DFT results

RbW$_{3}$Cl$_{9}$ [P-3] / r2SCAN+U shifted to the HSE06 gap / calculated energy difference ΔE (absorption onset minus band gap) 0.14 eV / absorption threshold for vertical transitions at α = 10 μm⁻¹ 2.26 eV / direct absorption coefficient at 589 nm 4.3 per μm / theoretical maximum power conversion efficiency of a 0.5 μm thick solar cell from direct absorption 26.0 %
Cs2Rb4ZnFeO5 [Cm] / r2SCAN+U / average Cs Bader charge 0.78 e / average Rb Bader charge 0.80 e / average Zn Bader charge 1.07 e / average Fe Bader charge 1.13 e / average O Bader charge -1.39 e
Tl$_{2}$MnCr$_{2}$Se$_{6}$ [C2/m] / HSE06 / calculated energy gap 0.0 eV
TaW$_{4}$Ti [Cmm2] / PBEsol+SOC (remark: doubtful: it includes the strain energy of another functional's geometry) / E$_{f}$ 0.0 eV atom⁻¹